Simulation summary

Q: What does r²SCAN+rVV10 give for Bi₂Cd in Pnnm, no. 58?
A: The magnetic moment is 0.00 μB per formula unit.

Q: What does r2SCAN give for Ga₃AgCa₂ in Cm, no. 8?
A: The total magnetic moment per formula unit is 0.00 μB.

Q: What does PBEsol give for SbTe₂ in P3̄m1, no. 164?
A: The net magnetic moment is 0.00 μB/formula unit.

Q: What does PBEsol+SOC give for AlTiBiLaO₆ in R3, no. 146 (remark: another spin order may be lower)?
A: The magnetic moment is 0.81 μB/formula unit.

Task: estimate the r²SCAN+rVV10 result for Sn₂InCuSiN₄ in Pc, no. 7.
Answer: total spin moment per formula unit 0.00 μB

Q: What does r2SCAN give for Rb₄C₅O₁₀ in Amm2, no. 38?
A: The total magnetic moment per formula unit is 0.00 μB.

Q: What does r2SCAN give for L12 Ni₃Ge?
A: The total spin moment is 0.00 μB per formula unit.

Task: estimate the r2SCAN result for Au₇Ti₅ in C2/m, no. 12 (remark: another spin order may be lower).
Answer: total spin moment 4.97 μB/formula unit

Task: estimate the SCAN+rVV10 result for AlSnIr₂Fe₂Ti₂ in P4̄m2, no. 115 (remark: another spin order may be lower).
Answer: magnetic moment 1.00 μB per formula unit

Task: estimate the PBEsol result for CrNbN₂ in P6̄m2, no. 187 (remark: other calculations of this phase find no net moment).
Answer: magnetic moment 0.56 μB/formula unit

Task: estimate the r²SCAN+U result for Au₂BaO₄ in I4₁/a, no. 88.
Answer: magnetic moment 0.00 μB per formula unit

Task: estimate the r2SCAN result for NbCo₂Te₆ in C2/m, no. 12.
Answer: net moment per formula unit 0.00 μB

Task: estimate the r2SCAN result for MoW₄ in I4/m, no. 87.
Answer: magnetic moment 0.00 μB per formula unit

Task: estimate the r2SCAN result for YbCoGe2 in Cmcm.
Answer: total spin moment 0.00 μB per formula unit

Q: What does r2SCAN give for Mn₆GeSi in Amm2, no. 38?
A: The net moment per formula unit is 4.99 μB.

Task: estimate the HSE06 result for GaYN₂ in Pna2₁, no. 33.
Answer: net magnetisation 0.00 μB per formula unit